vdW-DF2 run on IrSc2 (I4/mcm) finished: density of states within about 0.2 eV of the Fermi level = 1.284 states/eV per atom
PBEsol run on GaNb4C2 (R-3m) finished: density of states within about 0.2 eV of the Fermi level = 0.413 states/eV per atom
r2SCAN run on Sr2RuZrO6 (P4/mmm) finished: density of states within about 0.2 eV of the Fermi level = 0.200 states/eV per atom, spin polarisation near the Fermi level = -88.35 %, largest spin moment on one atom = 1.190 μB
r²SCAN+rVV10 run on LaTiRh2Zn (I-4m2) finished: density of states within about 0.2 eV of the Fermi level = 0.615 states/eV per atom
AM05 run on GaNi2Co (P4/mmm), ε_biax = -1% in the (001) plane finished: density of states within about 0.2 eV of the Fermi level = 1.075 states/eV per atom, mean Fermi velocity = 2.137 10⁵ m/s, spin polarisation near the Fermi level = -62.76 %, largest spin moment on one atom = 1.146 μB, energy relative to the unstrained cell = 1.796 meV/atom, mean in-plane stress, positive in tension = -2.504 GPa
HSE06 run on BiFr2F6, (10-11)-cut slab, ca. 8 Å thick, in the ordered crystal's own setting, outermost F sites occupied by Br finished: density of states within about 0.2 eV of the Fermi level = 0.134 states/eV per atom
r2SCAN run on FeUS3 (Cmcm) (remark: doubtful: it relaxed to a cell whose proportions differ from the given one's by over 8%) finished: density of states within about 0.2 eV of the Fermi level = 0.159 states/eV per atom, spin polarisation near the Fermi level = 40.58 %, largest spin moment on one atom = 3.435 μB
LDA run on Sn2Co2Ge (P-3m1) finished: density of states within about 0.2 eV of the Fermi level = 0.621 states/eV per atom
r2SCAN run on Pd3Au4Mn2 (C2/m) (remark: not the ground state) finished: density of states within about 0.2 eV of the Fermi level = 0.360 states/eV per atom, spin polarisation near the Fermi level = -20.31 %, largest spin moment on one atom = 4.348 μB
PBEsol run on PtTiY (P4/nmm), keeping the YScPt lattice finished: density of states within about 0.2 eV of the Fermi level = 1.089 states/eV per atom, Drude plasma energy (mean over directions) = 3.048 eV, Drude plasma energy (in the basal plane) = 3.331 eV, Drude plasma energy (along c) = 2.384 eV, resistivity times mean free path, ρλ (mean over directions) = 14.49 10⁻¹⁶ Ω m², resistivity times mean free path, ρλ (in the basal plane) = 12.85 10⁻¹⁶ Ω m²
r2SCAN run on InAuZr4N2 (P-6m2) finished: density of states within about 0.2 eV of the Fermi level = 0.423 states/eV per atom
vdW-DF2 run on Au2Mg2Ca (I4/mmm) finished: density of states within about 0.2 eV of the Fermi level = 0.475 states/eV per atom